Within r²SCAN with spin–orbit coupling, SnCdAg$_{2}$SeS$_{3}$ (Cm) (remark: The undoped crystal's own electrons and holes change the coefficient by 10 μV/K or more up to 10¹⁸ per cm³ at 600 K and up to 10¹⁹ at 900 K, and the second set's often at heavier doping and lower temperature too. Those values, of which some even have their sign reversed, hang on the gap, and on giving electrons and holes the same relaxation time. r2SCAN usually makes a gap too narrow. HSE06 gives these bands a gap of 1.14 eV) is found to have a undoped carriers of each sign (300 K) of 2.7e+14 per cm³, a undoped carriers of each sign (600 K) of 1.5e+17 per cm³ and a undoped carriers of each sign (900 K) of 1.7e+18 per cm³. PtBa$_{5}$Se$_{4}$ (I4/mmm) was studied in HSE06 with spin–orbit coupling, where its undoped carriers of each sign (900 K) equals 2e+15 per cm³. L12 Al$_{3}$Sc was studied in HSE06 with spin–orbit coupling, where its undoped carriers of each sign (300 K) equals 6e+21 per cm³, its undoped carriers of each sign (600 K) equals 6e+21 per cm³ and its undoped carriers of each sign (900 K) equals 6e+21 per cm³. FeTa2S6 (Cm) was studied in r²SCAN with spin–orbit coupling (remark: The undoped crystal's own electrons and holes change the coefficient by 10 μV/K or more up to 10¹⁸ per cm³ at 900 K, and the second set's often at heavier doping and lower temperature too. Those values hang on the gap, and on giving electrons and holes the same relaxation time. r2SCAN usually makes a gap too narrow), where its undoped carriers of each sign (600 K) equals 4.1e+15 per cm³ and its undoped carriers of each sign (900 K) equals 4.7e+17 per cm³. Within HSE06 with spin–orbit coupling, Au$_{2}$BaP$_{4}$ (Fddd) is found to have a undoped carriers of each sign (600 K) of 7.3e+16 per cm³ and a undoped carriers of each sign (900 K) of 1.6e+18 per cm³. Within r²SCAN with spin–orbit coupling, InIr$_{2}$Nb$_{2}$Sb (I-42d) (remark: The undoped crystal's own electrons and holes change the coefficient by 10 μV/K or more up to 10¹⁸ per cm³ at 600 K and up to 10¹⁹ at 900 K, and the second set's often at heavier doping and lower temperature too. Those values, of which some even have their sign reversed, hang on the gap, and on giving electrons and holes the same relaxation time. HSE06 gives these bands a gap of 1.00 eV) is found to have a undoped carriers of each sign (300 K) of 1.9e+14 per cm³, a undoped carriers of each sign (600 K) of 1.8e+17 per cm³ and a undoped carriers of each sign (900 K) of 2.8e+18 per cm³. Cd$_{2}$Hg$_{2}$MgTe$_{5}$ (I-4m2) was studied in r²SCAN with spin–orbit coupling (remark: The undoped crystal's own electrons and holes change the coefficient by 10 μV/K or more up to 10¹⁸ per cm³ at 600 K and up to 10¹⁹ at 900 K, and the second set's often at heavier doping and lower temperature too. Those values, of which some even have their sign reversed, hang on the gap, and on giving electrons and holes the same relaxation time. r2SCAN usually makes a gap too narrow. HSE06 gives these bands a gap of 0.77 eV), where its undoped carriers of each sign (300 K) equals 3.2e+14 per cm³, its undoped carriers of each sign (600 K) equals 1e+17 per cm³ and its undoped carriers of each sign (900 K) equals 9.3e+17 per cm³. Within r²SCAN with spin–orbit coupling, chalcopyrite AlCuSe$_{2}$ (I-42d) is found to have a undoped carriers of each sign (900 K) of 4e+15 per cm³. BaSn2S3 (P21/m) was studied in r²SCAN with spin–orbit coupling, where its undoped carriers of each sign (900 K) equals 8.6e+15 per cm³. Within r²SCAN with spin–orbit coupling, Lu$_{3}$BC$_{3}$ (Cmcm) (remark: The undoped crystal's own electrons and holes change the coefficient by 10 μV/K or more up to 10²¹ per cm³ at 300 K, up to 10²¹ at 600 K and up to 10²¹ at 900 K, and the second set's often at heavier doping and lower temperature too. Those values, of which some even have their sign reversed, hang on the overlap, and on giving electrons and holes the same relaxation time. r2SCAN can close a real gap) is found to have a undoped carriers of each sign (300 K) of 8.2e+20 per cm³, a undoped carriers of each sign (600 K) of 8.5e+20 per cm³ and a undoped carriers of each sign (900 K) of 9.1e+20 per cm³. SnCuSbSe$_{3}$ (P2$_{1}$/m) was studied in HSE06 with spin–orbit coupling, where its undoped carriers of each sign (300 K) equals 8.2e+13 per cm³, its undoped carriers of each sign (600 K) equals 1.7e+17 per cm³ and its undoped carriers of each sign (900 K) equals 2.9e+18 per cm³. InBiSr$_{2}$O$_{6}$ (P2$_{1}$/c) was studied in r²SCAN with spin–orbit coupling, where its undoped carriers of each sign (900 K) equals 1.8e+16 per cm³. InBa$_{2}$AsS$_{5}$ (Cmc2$_{1}$) was studied in r²SCAN with spin–orbit coupling, where its undoped carriers of each sign (900 K) equals 1.9e+16 per cm³. SrYCuSe2S (Cmcm) was studied in r²SCAN with spin–orbit coupling, where its undoped carriers of each sign (900 K) equals 2.3e+16 per cm³. Within r²SCAN with spin–orbit coupling, orthorhombic Ga2Se3 (Imm2) (remark: The undoped crystal's own electrons and holes change the coefficient by 10 μV/K or more up to 10¹⁸ per cm³ at 900 K, and the second set's often at heavier doping and lower temperature too. Those values hang on the gap, and on giving electrons and holes the same relaxation time. r2SCAN usually makes a gap too narrow. HSE06 gives these bands a gap of 1.61 eV) is found to have a undoped carriers of each sign (600 K) of 6.3e+14 per cm³ and a undoped carriers of each sign (900 K) of 4.7e+16 per cm³. Within HSE06 with spin–orbit coupling, marcasite-type FeP2 (Pnnm) is found to have a undoped carriers of each sign (900 K) of 1.9e+16 per cm³. ZrSnTe4 (Cmc21) was studied in HSE06 with spin–orbit coupling, where its undoped carriers of each sign (300 K) equals 6.8e+14 per cm³, its undoped carriers of each sign (600 K) equals 2.9e+17 per cm³ and its undoped carriers of each sign (900 K) equals 3.1e+18 per cm³. BiInPd$_{2}$Zr$_{2}$ (I-42d) was studied in r²SCAN with spin–orbit coupling (remark: The undoped crystal's own electrons and holes change the coefficient by 10 μV/K or more up to 10¹⁹ per cm³ at 600 K and up to 10²⁰ at 900 K, and the second set's often at heavier doping and lower temperature too. Those values, of which some even have their sign reversed, hang on the gap, and on giving electrons and holes the same relaxation time. HSE06 gives these bands a gap of 0.56 eV), where its undoped carriers of each sign (300 K) equals 5.9e+15 per cm³, its undoped carriers of each sign (600 K) equals 1.9e+18 per cm³ and its undoped carriers of each sign (900 K) equals 1.7e+19 per cm³. Within HSE06 with spin–orbit coupling, CuAsS$_{2}$ (Pnma) is found to have a undoped carriers of each sign (600 K) of 3.3e+15 per cm³ and a undoped carriers of each sign (900 K) of 2.5e+17 per cm³. Na2AuSb (Cmcm) was studied in HSE06 with spin–orbit coupling, where its undoped carriers of each sign (300 K) equals 2.4e+14 per cm³, its undoped carriers of each sign (600 K) equals 1.8e+17 per cm³ and its undoped carriers of each sign (900 K) equals 2.3e+18 per cm³. PdSr (Cmcm) was studied in r²SCAN with spin–orbit coupling (remark: The undoped crystal's own electrons and holes change the coefficient by 10 μV/K or more up to 10²¹ per cm³ at 300 K, up to 10²¹ at 600 K and up to 10²¹ at 900 K, and the second set's often at heavier doping and lower temperature too. Those values, of which some even have their sign reversed, hang on the overlap, and on giving electrons and holes the same relaxation time), where its undoped carriers of each sign (300 K) equals 2.7e+20 per cm³, its undoped carriers of each sign (600 K) equals 3.9e+20 per cm³ and its undoped carriers of each sign (900 K) equals 5.4e+20 per cm³. Pd$_{4}$Zr$_{2}$HfSb$_{4}$ (I-42m) was studied in r²SCAN with spin–orbit coupling (remark: The undoped crystal's own electrons and holes change the coefficient by 10 μV/K or more up to 10¹⁸ per cm³ at 600 K and up to 10¹⁹ at 900 K, and the second set's often at heavier doping and lower temperature too. Those values hang on the gap, and on giving electrons and holes the same relaxation time. HSE06 gives these bands a gap of 0.77 eV), where its undoped carriers of each sign (600 K) equals 1.3e+17 per cm³ and its undoped carriers of each sign (900 K) equals 2.8e+18 per cm³. Rh$_{2}$CaB$_{2}$ (Fddd) was studied in r²SCAN with spin–orbit coupling (remark: The undoped crystal's own electrons and holes change the coefficient by 10 μV/K or more up to 10²¹ per cm³ at 300 K, up to 10²¹ at 600 K and up to 10²¹ at 900 K, and the second set's often at heavier doping and lower temperature too. Those values hang on the overlap, and on giving electrons and holes the same relaxation time. r2SCAN can close a real gap. HSE06 gives these bands no gap), where its undoped carriers of each sign (300 K) equals 8.4e+20 per cm³, its undoped carriers of each sign (600 K) equals 9.2e+20 per cm³ and its undoped carriers of each sign (900 K) equals 1.1e+21 per cm³. ZnPo (F-43m) was studied in r²SCAN with spin–orbit coupling (remark: The undoped crystal's own electrons and holes change the coefficient by 10 μV/K or more up to 10¹⁹ per cm³ at 300 K, up to 10¹⁹ at 600 K and up to 10²⁰ at 900 K, and the second set's often at heavier doping and lower temperature too. Those values, of which some even have their sign reversed, hang on the gap, and on giving electrons and holes the same relaxation time. r2SCAN can close a real gap. HSE06 gives these bands no gap), where its undoped carriers of each sign (300 K) equals 1.2e+18 per cm³, its undoped carriers of each sign (600 K) equals 3.9e+18 per cm³ and its undoped carriers of each sign (900 K) equals 8.3e+18 per cm³. Within r²SCAN with spin–orbit coupling, Ni$_{4}$Zr$_{3}$Sb$_{2}$As$_{2}$ (I-42m) (remark: The undoped crystal's own electrons and holes change the coefficient by 10 μV/K or more up to 10¹⁸ per cm³ at 600 K and up to 10²⁰ at 900 K, and the second set's often at heavier doping and lower temperature too. Those values, of which some even have their sign reversed, hang on the gap, and on giving electrons and holes the same relaxation time. r2SCAN usually makes a gap too narrow. HSE06 gives these bands a gap of 0.75 eV) is found to have a undoped carriers of each sign (300 K) of 3e+14 per cm³, a undoped carriers of each sign (600 K) of 3.8e+17 per cm³ and a undoped carriers of each sign (900 K) of 6.4e+18 per cm³. AgPSe$_{3}$F$_{6}$ (C2/m) was studied in r²SCAN with spin–orbit coupling, where its undoped carriers of each sign (900 K) equals 2.8e+15 per cm³. orthorhombic PdS$_{2}$ (Pbca) was studied in r²SCAN with spin–orbit coupling (remark: The undoped crystal's own electrons and holes change the coefficient by 10 μV/K or more up to 10¹⁹ per cm³ at 300 K, up to 10²⁰ at 600 K and up to 10²⁰ at 900 K, and the second set's often at heavier doping and lower temperature too. Those values, of which some even have their sign reversed, hang on the gap, and on giving electrons and holes the same relaxation time. r2SCAN usually makes a gap too narrow. HSE06 gives these bands a gap of 0.86 eV), where its undoped carriers of each sign (300 K) equals 8.1e+18 per cm³, its undoped carriers of each sign (600 K) equals 4.8e+19 per cm³ and its undoped carriers of each sign (900 K) equals 1.2e+20 per cm³. Within r²SCAN with spin–orbit coupling, AgBiS2 (R-3m) (remark: The undoped crystal's own electrons and holes change the coefficient by 10 μV/K or more up to 10¹⁹ per cm³ at 600 K and up to 10²⁰ at 900 K, and the second set's often at heavier doping and lower temperature too. Those values hang on the gap, and on giving electrons and holes the same relaxation time. r2SCAN usually makes a gap too narrow. HSE06 gives these bands a gap of 0.67 eV) is found to have a undoped carriers of each sign (300 K) of 1.3e+16 per cm³, a undoped carriers of each sign (600 K) of 2e+18 per cm³ and a undoped carriers of each sign (900 K) of 1.5e+19 per cm³. Within HSE06 with spin–orbit coupling, ZnInPS (R3m) is found to have a undoped carriers of each sign (900 K) of 7.7e+14 per cm³. Within r²SCAN with spin–orbit coupling, HgMgSe$_{2}$ (Pmn2$_{1}$) (remark: The undoped crystal's own electrons and holes change the coefficient by 10 μV/K or more up to 10¹⁸ per cm³ at 900 K, and the second set's often at heavier doping and lower temperature too. Those values hang on the gap, and on giving electrons and holes the same relaxation time. r2SCAN usually makes a gap too narrow. HSE06 gives these bands a gap of 1.28 eV) is found to have a undoped carriers of each sign (600 K) of 4.5e+15 per cm³ and a undoped carriers of each sign (900 K) of 1.4e+17 per cm³. HoRh3C (Pm-3m, no. 221) was studied in r²SCAN with spin–orbit coupling (remark: The undoped crystal's own electrons and holes change the coefficient by 10 μV/K or more up to 10²⁰ per cm³ at 300 K, up to 10²¹ at 600 K and up to 10²¹ at 900 K, and the second set's often at heavier doping and lower temperature too. Those values, of which some even have their sign reversed, hang on the overlap, and on giving electrons and holes the same relaxation time. r2SCAN can close a real gap. In the DFT code and without spin-orbit coupling, HSE06 gives these bands no gap), where its undoped carriers of each sign (300 K) equals 6.1e+20 per cm³, its undoped carriers of each sign (600 K) equals 6.5e+20 per cm³ and its undoped carriers of each sign (900 K) equals 8e+20 per cm³. delafossite GaCuO$_{2}$ (R-3m) was studied in r²SCAN with spin–orbit coupling (remark: The undoped crystal's own electrons and holes change the coefficient by 10 μV/K or more up to 10¹⁸ per cm³ at 900 K, and the second set's often at heavier doping and lower temperature too. Those values hang on the gap, and on giving electrons and holes the same relaxation time. r2SCAN usually makes a gap too narrow. HSE06 gives these bands a gap of 2.43 eV), where its undoped carriers of each sign (900 K) equals 1.1e+17 per cm³.